Cu1 I2 O2 Sr2 (I4/mmm) by PBE+D3(BJ) → conventional cell volume (14 atoms) 318.3 Å³
At2 Cs2 K2 O1 (I4/mmm) by SG4 → unit cell volume (14 atoms) 586.3 Å³, volume per atom 41.88 Å³